Calculated properties

| compound | space group | case | method | result |
|---|---|---|---|---|
| BaF₆Ni₂ | Fm3̄m, cubic | double counting: following, kelvin: 600 | PBEsol+DMFT at 600 K, paramagnetic | paramagnet's gap by DMFT 6.9 eV; paramagnet's largest lasting local moment along one axis by DMFT 1.9 μB; largest instantaneous local moment along one axis by DMFT 1.95 μB |
| CaRbSb | P6̄m2, hexagonal | - | r2SCAN+rVV10 | net moment 0.00 μB/atom |
| Co5Pt4H | I-4m2 | double counting: fixed, kelvin: 600 | PBEsol+DMFT at 600 K with a fixed double counting, paramagnetic | paramagnet's gap by DMFT 0.0 eV; mass enhancement by DMFT 3.0; electronic heat capacity coefficient γ by DMFT, per formula unit 194.4 mJ/(mol K²); paramagnet's largest lasting local moment along one axis by DMFT 1.4 μB; largest instantaneous local moment along one axis by DMFT 1.85 μB |
| CuAl3 | I4/mmm | - | r²SCAN | resistivity from phonons at 300 K (in the basal plane) 4.268 μΩ cm; resistivity from phonons at 300 K (along c) 4.850 μΩ cm; electron-phonon coupling constant λ 0.419; electrons' mean free path at 300 K 14.46 nm |
| CuPdSbSn | P3m1, trigonal | - | r²SCAN | lowest optical phonon at the zone centre (negative if imaginary) 103.1 cm⁻¹ |
| AlCo₂Mo | P4/mmm, tetragonal | - | GGA-PBEsol | lowest optical phonon at the zone centre (negative if imaginary) 178.9 cm⁻¹; resistivity from phonons at 300 K (in the basal plane) 11.37 μΩ cm; resistivity from phonons at 300 K (along c) 7.429 μΩ cm; electrons' mean free path at 300 K 15.88 nm |
| C15 Laves phase BaRh₂ | - | (111) surface | r²SCAN | work function 1.99 eV |
| CuNiPt | F4̄3m, cubic | neutral Vac(Pt), supercell of 24 atoms | GGA-PBEsol | mean outward shift of the defect site's first shell of neighbours -0.771 Å; largest shift of a host atom 0.771 Å |